DFT results

We ran BEEF-vdW on Sr4AgCu3 (Pmm2) and found that its conventional cell volume is 242.9 Å³ and its number of formula units Z is 1.

We ran WC on lanthanum manganese oxide (Pm-3m) and found that its unit cell volume is 57.11 Å³, its number of atoms in the cell is 5 and its volume per atom is 11.42 Å³.

We ran PET-OMat-S (machine-learned potential) on TaRhSi (Pnma) and found that its unit cell volume is 177.0 Å³ and its number of atoms in the cell is 12.

We ran DFT (r2SCAN) on Nb8Mn (I4/mmm) and found that its volume of the conventional unit cell (Z = 2) is 315.4 Å³ and its volume per atom is 17.52 Å³.

We ran r2SCAN+rVV10 on tolbachite (copper dichloride) and found that its unit cell volume is 126.4 Å³ and its number of atoms in the cell is 6.

When TiTaSb (I4/mmm) is calculated with DFT (r2SCAN), the conventional cell volume (Z = 4) is 233.3 Å³.

When germanium is calculated with MS2, the unit cell volume is 182.7 Å³ and the number of atoms in the cell is 8.

When Ba2NiPt2 (P-3m1) is calculated with DFT (r2SCAN), the volume of the unit cell is 160.6 Å³, the number of atoms in the cell is 5 and the volume per atom is 32.11 Å³.

When Tl4InBr3I2 (C2/m) is calculated with DFT (r2SCAN), the unit cell volume (20 atoms) is 796.1 Å³.

When Sc3Ni2Ag (P4/mmm) is calculated with PET-OMAD-S (machine-learned potential), the unit cell volume is 99.25 Å³ and the number of atoms in the cell is 6.

When Sc6Sn2C (Fm-3m) is calculated with HSE12, the unit-cell volume (Z = 4) is 739.2 Å³ and the volume per atom is 20.53 Å³.

We ran DFT (r2SCAN) on UAl3C3 (P6_3/mmc) and found that its cell volume V (Z = 2) is 175.3 Å³.

We ran hybrid DFT (HSE06) on SrSnNb2O8 (C2/m) and found that its unit cell volume is 398.9 Å³ and its number of formula units Z is 2.

We ran DFT-PBEsol on CaBeGe (F-43m) and found that its conventional cell volume (Z = 4) is 243.5 Å³.

When MoSb2O6 (P-1) is calculated with r2SCAN+rVV10, the conventional cell volume (Z = 4) is 501.5 Å³.

When ScP (F-43m) is calculated with r2SCANh, the conventional cell volume is 207.7 Å³, the number of formula units Z is 4 and the volume per atom is 25.96 Å³.